r²SCAN run on K3Na2TiF9 (space group #164) finished: unit cell volume = 228.3 Å³, number of atoms in the cell = 15
revTPSS run on C14 ScMn2 (space group P63/mmc) finished: unit cell volume (Z = 4) = 163.7 Å³
PBEsol run on Rb3NbTe4 (space group #217) finished: unit cell volume (Z = 2) = 658.9 Å³
HSE06 run on Be3(PO4)2 (space group Fdd2) finished: unit cell volume = 1032 Å³, number of formula units Z = 8
r²SCAN+rVV10 run on CdBe3Se4 (space group #31) finished: unit cell volume (Z = 2) = 311.2 Å³
r²SCAN run on Pd3ScS4 (space group #223) finished: unit cell volume (Z = 2) = 286.7 Å³, volume per atom = 17.92 Å³
PBEsol run on CuO (space group Fm-3m) finished: unit cell volume (8 atoms) = 72.95 Å³
vdW-DF-cx run on Li2PdF4 (space group #2) finished: unit cell volume = 92.19 Å³, number of formula units Z = 1
OFR2 run on ScGa4AlSb6 (space group #156) finished: unit cell volume = 353.0 Å³, number of atoms in the cell = 12
r²SCAN run on Pt2MnGa (space group P4/mmm) finished: unit cell volume = 58.76 Å³, number of formula units Z = 1
r²SCAN+rVV10 run on CuBiSb2 (space group #129) finished: unit cell volume = 209.7 Å³, number of formula units Z = 2
PBEsol run on alpha-MoB2 finished: unit cell volume (3 atoms) = 25.92 Å³
r²SCAN+U run on MnV2F6 (space group #12) finished: unit cell volume = 234.5 Å³, number of atoms in the cell = 18
EAM (force field) run on FeCoNi2 (space group Pmm2) finished: unit cell volume (Z = 2) = 89.24 Å³, volume per atom = 11.16 Å³
r²SCAN run on ScLaSe3 (space group P21/m) finished: unit cell volume = 274.3 Å³, number of formula units Z = 2
r²SCANh run on Sr2OIBr (space group #46) finished: unit cell volume (20 atoms) = 603.0 Å³, volume per atom = 30.15 Å³
r²SCAN run on CoSnGe (space group #216) finished: unit cell volume (Z = 4) = 204.5 Å³
MACE-MPA-0 (machine-learned potential) run on CsEuS2 (space group R-3m) finished: unit cell volume (hexagonal axes) = 382.6 Å³, number of formula units Z = 3
r²SCAN run on SrAu2 (space group #74) finished: unit cell volume (Z = 4) = 296.6 Å³
PBEsol run on Mg5ZnGe3O12 (space group #1) finished: unit cell volume = 563.0 Å³, number of formula units Z = 2
r²SCAN run on LiAlZr2O6 (space group P4/mmm) finished: unit cell volume = 131.9 Å³, number of atoms in the cell = 10
HSE06 run on TlMo3S3 (space group #176) finished: unit cell volume (Z = 2) = 303.1 Å³
PET-OMat-S (machine-learned potential) run on MgPbSe2 (space group P3m1) finished: unit cell volume = 132.4 Å³, number of atoms in the cell = 4, volume per atom = 33.09 Å³
PBE run on Bi2I4O13 (space group #19) finished: unit cell volume = 1281 Å³, number of formula units Z = 4, volume per atom = 16.85 Å³